Simulation summary

PBE+D3(BJ) predicts that In2CS (P3m1) has a unit cell volume of 84.33 Å³ and a number of formula units Z of 1.